First-principles data

Calculations on T′-La₂PdO₄ [I4/mmm] with r²SCAN yield a La 5d partial density of states at the Fermi level per eV per La atom of 0.031, a La 4f partial density of states at the Fermi level per eV per La atom of 0.014, a Pd 4d partial density of states at the Fermi level per eV per Pd atom of 1.31 and an O 2p partial density of states at the Fermi level per eV per O atom of 0.31.
With r²SCAN, we obtain for La₆Au₅Ga [Immm] a La 5d partial density of states at the Fermi level per eV per La atom of 0.91, a La 4f partial density of states at the Fermi level per eV per La atom of 0.12, an Au 5d partial density of states at the Fermi level per eV per Au atom of 0.081, a Ga 4s partial density of states at the Fermi level per eV per Ga atom of 0.039 and a Ga 4p partial density of states at the Fermi level per eV per Ga atom of 0.47.